Q: What does HSE give for HgZn3S4 [Pmn21]?
A: The theoretical minimum vertical gap between the valence and conduction bands is 2.41 eV, the theoretical band gap with SOC is 2.41 eV and the theoretical direct band gap with SOC is 2.41 eV.

Q: What does HSE give for the (101) surface of V3W2Al [P4/mmm] (11.7 Å film)?
A: The vacuum work function is 3.68 eV.

Q: What does r2SCAN with HSE06 band edges give for CuSn on amorphous HfO2 (remark: a learned potential made the glass; doubtful)?
A: The hole Schottky barrier is 3.56 eV.

Q: What does PET-MAD-S 1.6 (machine-learned potential) give for CaCd [Fd-3m]?
A: The V/N is 25.6 A^3/atom.

Q: What does r²SCAN give for CaHfIrO6 [P-31c]?
A: The paramagnetic Curie temperature θ_p is -196 K.

Task: estimate the r²SCAN result for Mg3Ta6O11 [P-3m1] (300 K).
Answer: median phonon MFP for thermal transport 140 nm, median group velocity of heat-carrying phonons 3.1 km s⁻¹ and median relaxation time of heat-carrying phonons 48 ps

Task: estimate the r²SCAN result for HfTiAg2 [P4mm].
Answer: Ti quadrupolar coupling constant C_Q (absolute value) 14.8 MHz and highest-frequency Ti NQR line 3.17 MHz

Task: estimate the r2SCAN+rVV10 result for Pt(001)/BeO(10−10).
Answer: interfacial distance 2.23 Å

Q: What does r²SCAN give for RbCN3O6 [P21/c]?
A: The ΔE(VB1–VB2) is 0.00 eV.

Q: What does r²SCAN give for K2NiMnS4 [Fddd]?
A: The V/N is 24.4 A^3/atom.

Task: estimate the r²SCAN result for ZrVCu [Amm2].
Answer: partial DOS of Zr 4d states at E_F per eV and Zr atom 1.15, partial DOS of V 3d states at E_F per eV and V atom 1.02 and partial DOS of Cu 3d states at E_F per eV and Cu atom 0.17

Q: What does a dielectric-dependent hybrid+SOC give for SrZrO3/BiYO3 on SrZrO3(001)?
A: The hole barrier from SrZrO3 into BiYO3 is -1.460 eV, the theoretical band gap of SrZrO3 is 5.925 eV and the theoretical band gap of BiYO3 is 3.593 eV.